DFT results

| crystal | symmetry | functional | result |
|---|---|---|---|
| ZrCo2SiGe | I4mm | PET-OMat-S (machine-learned potential) | conventional cell volume (Z = 6) 424.1 Å³; volume per atom 14.14 Å³ |
| Mg3SrSiN4 | I41/a | BEEF-vdW | conventional cell volume (144 atoms) 1852 Å³ |
| Sc8AsP3Sb4 | I4/mmm | DFT-HSE06 | conventional cell volume 712.6 Å³; number of formula units Z 2 |
| NiLaO4 | P-1 | HISS | conventional cell volume 76.65 Å³; number of atoms in the cell 6 |
| Ca3Au7Sn2Ge2 | Imm2 | DFT-r2SCAN | conventional cell volume 591.4 Å³; number of formula units Z 2 |
| Al2Sr3N4 | Pnna | DFT-r2SCAN | conventional cell volume 564.1 Å³; number of formula units Z 4; volume per atom 15.67 Å³ |
| BaZrO2 | Pma2 | DFT-r2SCAN | conventional cell volume 929.8 Å³; number of atoms in the cell 48 |
| PtMoNb2 | P4/mmm | r²SCAN-L | conventional cell volume (4 atoms) 67.54 Å³ |